First-principles data

Ca2CuO3 in Immm | derived from displacements and Berry phases for the dielectric response (r2SCAN+U) | frequency of the softest polar mode: 169 cm^-1